{"compound": "K6H5Cl", "space_group": "C2/m, monoclinic", "method": "r2SCAN shifted to the HSE06 gap", "E_onset (direct absorption, α = 1/μm) [eV]": 4.93, "computed absorption edge offset above Eg [eV]": 0.02, "E_onset (direct absorption, α = 10/μm) [eV]": 5.01, "direct absorption coefficient at 589 nm [per μm]": 0.00, "maximum theoretical PV efficiency for a 0.5-micrometer-thick absorber (direct absorption only) [%]": 0.0}
{"compound": "AlAcF6", "space_group": "R-3m, rhombohedral", "method": "r2SCAN shifted to the HSE06 gap", "E_onset (direct absorption, α = 1/μm) [eV]": 10.43, "computed absorption edge offset above Eg [eV]": 0.58, "E_onset (direct absorption, α = 10/μm) [eV]": 11.03, "direct absorption coefficient at 589 nm [per μm]": 0.00, "maximum theoretical PV efficiency for a 0.5-micrometer-thick absorber (direct absorption only) [%]": 0.0}